r2SCAN run on Mg-In-Sn compound MgIn12Sn3 (P4/mmm, No. 123) finished: calculated band gap Eg = 0.00 eV
HSE12+SOC run on Pb3CdS4 (lead cadmium sulfide) (Imm2, No. 44), (1 0 0) surface plane, 6.1 Å film finished: calculated band gap Eg = 1.18 eV